## Al2InZr (P4/mmm, No. 123)
r²SCAN results
unit cell volume (4 atoms): 75.00 Å³

## GaLuO (P21/c, No. 14)
r²SCAN results
unit cell volume (72 atoms): 1149 Å³

## AuRa (Cmcm, No. 63)
GGA-PBEsol results
conventional cell volume: 273.9 Å³
number of formula units Z: 4

## Li2B2ZrO6 (R-3m, No. 166)
HSE06 results
unit cell volume (hexagonal axes, Z = 3): 367.5 Å³

## PdLi (P-6m2, No. 187)
r²SCAN results
unit cell volume (Z = 1): 27.44 Å³

## MnRbBO3 (P213, No. 198)
PBE+U results
volume of the conventional unit cell: 379.7 Å³
number of formula units Z: 4
volume per atom: 15.82 Å³

## Pb2Si (I-4m2)
r²SCAN results
volume of the unit cell: 404.9 Å³
number of atoms in the cell: 12
volume per atom: 33.74 Å³

## Cs2SrMgBr6 (Fm-3m)
GGA-PBEsol results
conventional cell volume: 1401 Å³
number of atoms in the cell: 40
volume per atom: 35.04 Å³

## Mn2SSe (C2/m, No. 12)
PET-OMat-S (machine-learned potential) results
unit cell volume: 140.5 Å³
number of formula units Z: 2

## MgCdSSe (P3m1)
TPSSh results
cell volume: 104.2 Å³
number of formula units Z: 1
volume per atom: 26.04 Å³

## ordered AlP0.5Sb0.5 (R3m, No. 160)
GGA-PBEsol results
cell volume V (hexagonal axes): 295.5 Å³
number of atoms in the cell: 12

## SnZrBa2O6 (P4/mmm, No. 123)
GGA-PBEsol results
unit cell volume: 143.3 Å³
number of atoms in the cell: 10

## NiAlP (P4/nmm, No. 129)
PET-OMat-S (machine-learned potential) results
cell volume: 79.40 Å³
number of formula units Z: 2

## La2Pt2SiGe3 (Amm2)
PET-MAD-S 1.6 (machine-learned potential) results
unit cell volume (16 atoms): 333.4 Å³

## InCuSbS4 (Imma, No. 74)
SevenNet-0 (machine-learned potential) results
cell volume V (28 atoms): 615.5 Å³

## SrSe3 (P-4)
r²SCAN+rVV10 results
unit cell volume: 2058 Å³
number of atoms in the cell: 80